{"formula": "Y3BO3N2", "sg": "R3m", "xc": "r²SCAN", "unit cell volume (hexagonal axes, 27 atoms) [Å³]": 377.2}
{"formula": "ordered Zn0.25Cd0.75Te", "sg": "P-43m, No. 215", "xc": "Stillinger-Weber (force field)", "unit cell volume [Å³]": 260.1, "number of atoms in the cell": 8}
{"formula": "Rb3NbO4", "sg": "I4/mmm, No. 139", "xc": "MACE-MPA-0 (machine-learned potential)", "unit cell volume (Z = 2) [Å³]": 301.8}
{"formula": "titanium(III) phosphide (TiP)", "sg": "Fm-3m, No. 225", "xc": "MACE-MPA-0 (machine-learned potential)", "unit cell volume [Å³]": 119.7, "number of formula units Z": 4}